DFT results

Ge4Se9 (space group Pca21, #29), phosphorus substitutional on selenium, site 4a at 0.18 0.54 0.81 / DD-RSH-CAM (remark: further charges may be stable) / (-1/+1) thermodynamic transition level above the valence band edge 1.24 eV / (-1/+1) thermodynamic transition level below the conduction band edge 1.78 eV
TiW (space group P21/m, #11) / r2SCAN meta-GGA / hyperbolic window width 0.00 eV / mean interband ε″ (800–2500 nm) 49
As2Rb2Si (space group Ibam, #72) / HSE06 + SOC / intrinsic a-axis conductivity per unit relaxation time (σa/τ) at T = 900 K 0.00010 ×10¹⁸ per Ω m s / intrinsic b-axis conductivity normalised by the relaxation time τ at 900 K 6.2e-05 ×10¹⁸ per Ω m s / intrinsic electrical conductivity in the c direction divided by the relaxation time at 900 K 0.00046 ×10¹⁸ per Ω m s
In2MgSe2Te2 (space group C2, #5) / HSE06 hybrid DFT / average distance from Se to its 3 nearest neighbors 2.616 Å
AuLiMgPtSb2 (space group Pmm2, #25) / r2SCAN+rVV10 / ρ_calc 8.90 g cm⁻³ / energy above the convex hull of competing phases 19 meV/atom / cohesive energy Ec 3.76 eV per atom / DOS(EF) 0.34 per eV per atom
K3MoF8 (space group C2/c) / r2SCAN+U / convex hull distance ΔE_hull 0.0 meV/atom / ρ_calc 3.21 g cm⁻³
Fm-3m PbS(100) on P42/mnm SnO2(100) / r2SCAN+rVV10 / work of separation (WoS) 0.391 J/m2 / closest atomic contact across the interface 2.59 Å / interfacial dipole shift -1.02 eV
Bi2CuO6Pd (space group P21/c, #14) / r2SCAN+U / average copper spin moment with its induced spin polarisation included 1 μB
Ga5La4Pt2 (space group P2/m, #10) / r2SCAN meta-GGA / Bader volume averaged over La sites 22.8 Å³ / Bader volume averaged over Pt sites 25.6 Å³ / Bader volume averaged over Ga sites 24.8 Å³
K2NiF4-type CdCl4Rb2(001) surface, outermost layer Cl, subsurface Rb / r2SCAN+rVV10 / surface formation energy 0.17 J/m2
Fm-3m Mg2Si(110) on Fm-3m MgO(100) / r2SCAN+rVV10 / work of separation (WoS) 0.491 J/m2 / closest atomic contact across the interface 2.10 Å / interfacial dipole shift 1.26 eV
Sr2Bi2S5 (space group P-3m1) / r2SCAN+rVV10 / magnitude of e²qQ/h at the Bi site 62.4 MHz / highest nuclear quadrupole resonance frequency of bismuth 10.4 MHz
CaYCuTeSe2 (space group Cmcm), La on Ca's site / HSE06 hybrid DFT / (0/+1) thermodynamic transition level above the valence band edge 1.42 eV / (0/+1) thermodynamic transition level below the conduction band edge 0.04 eV
Ba2InSbO6 (space group Fm-3m), at 600 K / r2SCAN meta-GGA / κph 2.5 W/(m·K) / κL (isotopically pure) 2.5 W/(m·K) / lattice thermal conductivity of a polycrystal with 100 nm grains 2.3 W/(m·K) / lattice thermal diffusivity αL 0.92 mm²/s / isochoric volumetric heat capacity 2.75 MJ/(m³ K) / Cv-weighted anharmonic phonon linewidth as % of frequency 6.6
L10 CoNi (space group P4/mmm, #123) / r2SCAN + SOC / Co orbital magnetic moment (spin quantization axis along c) 0.073 μB / Ni orbital magnetic moment (spin quantization axis along c) 0.044 μB / cobalt orbital moment m_orb for S ∥ a 0.067 μB / nickel orbital moment m_orb for S ∥ a 0.037 μB
ScZn2 (space group Imma, #74) / r2SCAN meta-GGA / scandium 3d occupation number per atom 2.2 / Sc 3d-band center vs. EF (occupied states) -1.63 eV / zinc 3d occupation number per atom 9.9 / Zn 3d-band center vs. EF (occupied states) -7.34 eV
Co2CrNi9 (space group P4/mmm, #123) / MEAM (force field) / second-order elastic constant C44 123.0 GPa / Poisson's ratio (Voigt–Reuss–Hill average) 0.302 / aggregate compressional wave velocity VP 5.950 km s⁻¹ / vt (polycrystal) 3.171 km s⁻¹ / Debye temperature from elastic constants 473.7 K
Al20CeCr2 (space group Fd-3m, #227) / r2SCAN meta-GGA / interband contribution to ε2 at 0.5 eV 175 / interband contribution to ε2 at 0.75 eV 111 / interband contribution to ε2 at 1 eV 81 / interband contribution to ε2 at 1.25 eV 57 / interband contribution to ε2 at 1.5 eV 44 / interband contribution to ε2 at 2 eV 30
CuIrAsO6 (space group P-31c) / r2SCAN meta-GGA (remark: has imaginary modes; without LO-TO splitting) / highest-frequency Γ mode without LO–TO splitting 668 1/cm
GeSi (space group Pmma, #51) / revM11 / theoretical electronic band gap 4.52 eV [measured: Si0.5Ge0.5 (alloy, amorphous): optical gap 1.43 eV (film, hydrogenated a-Si,Ge:H, about 50 at.% Ge, magnetron sputtered, Tauc plot)]
Ca3Fe4Si4 (space group I-43m, #217) / r2SCAN meta-GGA / electric field gradient (EFG) Vzz at silicon nuclei -4.59 ×10²¹ V/m² / Si-site field-gradient asymmetry parameter 0.00
amorphous Se61As23Te16 / r2SCAN+rVV10 (remark: a learned potential made the glass; its conductivities tend to be high) / minimum thermal conductivity at 300 K (Cahill-Pohl model) 0.24 W/(m·K) / high-temperature amorphous limit of thermal conductivity (Cahill–Pohl) 0.25 W/(m·K) / vL 2.10 km s⁻¹ / transverse sound velocity vt 1.11 km s⁻¹
Bi2PS (space group R-3m, #166), on the lattice of Bi2AsS / DFT (PBEsol) / mean Fermi velocity ⟨vF⟩ 8.261 10⁵ m/s
CoFeNiTi (space group Pmmm, #47) / r2SCAN meta-GGA / unscreened Drude ħω_p 4.17 eV / smallest eigenvalue of the unscreened plasma frequency tensor 3.99 eV / ħω of the lowest plasmon 13.35 eV / opaque-surface solar absorptance α_sol 41 % / daylight transmittance of a 10 nm film 10 % / hyperbolic window width 0.00 eV